First-principles data

Task: estimate the dielectric-dependent PBE0 result for a-In₀.₈Mg₀.₂O₁.₄ in contact with WSe₂ monolayer (remark: a learned potential made the glass; this method failed its lab check).
Answer: calculated band-gap energy of the gate insulator 2.831 eV

Q: What does dielectric-dependent PBE0 give for a-ZnO₀.₇₃N₀.₁₈ in contact with 4H-SiC (remark: a learned potential made the glass)?
A: The calculated band-gap energy of the gate insulator is 2.158 eV.